Simulation summary

NiCo₃Sc₄ [P4/mmm, No. 123] by DFT-r2SCAN => wavelength (dip in reflectance) 560 nm, reflectance (dip in reflectance) 43 %
YbAmO4 [R-3m] by DFT-r2SCAN => wavelength (dip in reflectance) 460 nm, reflectance (dip in reflectance) 14 %
BaYZn2Ge2 [P-3m1] by DFT-r2SCAN => wavelength (dip in reflectance) 420 nm, reflectance (dip in reflectance) 36 %
Zn₂Pd₄ZrMg [P4/mmm, No. 123] by DFT-r2SCAN => wavelength (dip in reflectance) 560 nm, reflectance (dip in reflectance) 40 %
Ni3Au2Al2 [R-3m] by DFT-r2SCAN => wavelength (dip in reflectance) 440 nm, reflectance (dip in reflectance) 40 %
AgRh₂Mg₃Y₃ [P6̄2m, No. 189] by DFT-r2SCAN => wavelength (dip in reflectance) 410 nm, reflectance (dip in reflectance) 55 %
GaMn₃Ti₄ [Pmmm, No. 47] by DFT-r2SCAN => wavelength (dip in reflectance) 550 nm, reflectance (dip in reflectance) 45 %
Zn₂AgIr [P4/mmm, No. 123] by DFT-r2SCAN => wavelength (dip in reflectance) 390 nm, reflectance (dip in reflectance) 35 %